formula & symmetry & method & result \\
\hline
IrFe$_2$Ti & F$\bar{4}$3m & r2SCAN & cell volume V (Z = 4) 214.2 Å³ \\
SnBe$_2$As$_2$ & P$\bar{3}$m1 & HSE06 & cell volume V 90.45 Å³; number of atoms in the cell 5; volume per atom 18.09 Å³ \\